DFT results

According to DFT (PBEsol), CoPdNi2 (space group P4/mmm) has a cell volume V of 46.14 Å³ and a number of atoms in the cell of 4.
At the DFT (r2SCAN) level, monoclinic TaS$_2$I$_2$ (space group C2/m, #12) shows a cell volume of 616.0 Å³, a number of formula units Z of 4 and a volume per atom of 30.80 Å³.